Computed values

r2SCAN gives SnRuMn2 (I-4m2, No. 119) a net spin moment of 0.00 Bohr magnetons per atom.